Computed values

At the r²SCAN level, Sr2Ca6PtAg in Fm-3m shows a Ca–Pt nearest-neighbor distance of 2.82 angstrom, a Ca–Ag nearest-neighbor distance of 3.01 angstrom and a Sr–Ca nearest-neighbor distance of 4.12 angstrom.
At the r²SCAN level, FeCo7 in Fmmm shows an average volume per atom of 11 Å^3/atom.
At the rVV10 level, CdAt2 in R-3m (at 1.5 GPa) shows a lowest q = 0 optical phonon frequency ν_opt (minus sign if imaginary) of 39.74 1/cm.
At the r²SCAN level, Au5Zn3 in Cmmm shows an Au–Zn nearest-neighbor distance of 2.61 angstrom and a closest Au–Au contact distance of 2.78 angstrom.
At the r²SCAN level, La2Ni4SnP3 in P-4m2 shows an average volume per atom of 17 Å^3/atom.
According to r²SCAN+rVV10, HSO3F in P2_12_12_1 has an effective mass of electrons of 0.63 m_e.
According to GGA-PBEsol, a 2D sheet of V2Pt3S3Se7 (remark: doubtful: it relaxed to a cell whose proportions differ from the given one's by over 8%) has a vacuum work function of 4.9 eV.
According to r²SCAN, SrAlSi2 in Pnma has a plasma energy of 1.57 eV, an RMS Fermi velocity of 3.17 ×10⁵ m/s, a product of resistivity and mean free path of 70.8 ×10⁻¹⁶ Ω m², a minimum plasma frequency of 1.07 eV, a largest principal value of ω_p of 2.09 eV and a resistivity × MFP along the best axis of 45.8 ×10⁻¹⁶ Ω m².
According to G0W0 from r²SCAN (with r²SCAN's spin-orbit coupling added), Ba2ZnAs2 in Ibam has a calculated min. direct gap (G0W0, incl. SOC) of 1.44 eV and a calculated G₀W₀+SOC gap difference E_g(direct) − E_g(fundamental) of 0.12 eV.
According to Boltzmann equation in r²SCAN, MgBe2Te3 in Cc has a coherence fraction κ_C/(κ_P + κ_C) at room temperature from r2SCAN BTE calculations of 0.77 %, a highest-to-lowest directional ratio of lattice thermal conductivity κ_l at room temperature obtained by solving the BTE with r2SCAN force constants of 1.08, a smallest principal value of the lattice thermal conductivity tensor at room temperature calculated with the r²SCAN functional of 14.65 W/(m K), a r2SCAN Boltzmann-equation mean phonon linewidth relative to frequency at room temperature of 0.57 % and a r2SCAN BTE lattice thermal conductivity at room temperature, averaged over x, y and z of 15.30 W/(m K).
At the r²SCAN+SOC level, Fe6AlGa in Pmmn (2 + 2 superlattice) shows a calculated energy gap of 0.0 eV.
According to r²SCAN, the 237Np Mössbauer spectrum of K4SrNp3O12 in Im-3m has an isomer shift (IS) at the Np site relative to NpAl2 of -60 mm/s.
According to r²SCAN+rVV10, C13H14BrN3O2 in P-1 has an elastic constant C44 of 8.8 GPa, an elastic constant C55 of 6.8 GPa, an elastic constant C66 of 2.7 GPa, an elastic constant C14 of -0.7 GPa, an elastic constant C15 of -0.6 GPa and an elastic constant C16 of 1.4 GPa.
At the the study of a defect (r²SCAN+rVV10, along one configuration coordinate) level, an As atom occupying a Te lattice site in Mg3HgTe4 in P-43m shows a FWHM of the defect emission band at room temperature of 0.34 eV and a HR factor of the defect of 13.4.
At the r²SCAN+DMFT at 600 K with a fixed double counting level, NdMnB4 in Pbam (double counting: fixed, bands: r2scan, kelvin: 600) shows a change in resistivity ρ on lowering the assumed scattering rate from Γ to Γ/10 of 40 % and a κ_e(600 K) from paramagnetic DMFT of 6.2 W/(m K).
According to r²SCAN, La2NiTiO6 in P-1 has a magnetic moment per atom of 0.0 μ_B/atom.
According to DD-RSH-CAM, interstitial H in Ba3In2O6 in I4/mmm has a (+/−) CTL above the VBM of 2.73 eV and a (+/−) CTL below the CBM of 0.38 eV.
At the r²SCAN level, Mn2Co2GeSi in Pmc2_1 shows a mean Mn Bader volume of 11.0 Å³, a mean Co Bader volume of 12.6 Å³, a mean Ge Bader volume of 15.0 Å³ and a mean Si Bader volume of 12.7 Å³.
At the r²SCAN level, the (100) surface of GaGe6As in I-42m shows a surface energy per unit area of 1.0 J m-2.
At the r²SCAN level, TaAuAl2 in P4/mmm shows a (V_xx − V_yy)/V_zz at the Ta site of 0.00, an EFG tensor eigenvalue V_zz for Al of 3.19 ×10²¹ V/m² and a (V_xx − V_yy)/V_zz at the Al site of 0.07.
At the r²SCAN level, Na3LiWO5 in P-1 shows an elastic constant C44 of 51.6 GPa, an elastic constant C55 of 42.5 GPa, an elastic constant C66 of 53.3 GPa, an elastic constant C14 of 2.3 GPa, an elastic constant C15 of -13.4 GPa and an elastic constant C16 of -11.2 GPa.
According to GGA-PBEsol, TiMo2CN2 in P3m1 has a lowest q = 0 optical phonon frequency ν_opt (minus sign if imaginary) of 161.7 1/cm.
According to r²SCAN, NaLa2PtO6 in P2_1/c has a DOS(E_F) (with SOC) of 0.31 per eV per atom and a cohesive energy with SOC of 5.52 eV atom⁻¹.
According to r²SCAN, K2SnCl2I4 in C2/m has a hole eff. mass (directional harmonic avg.) of 0.911 m_e.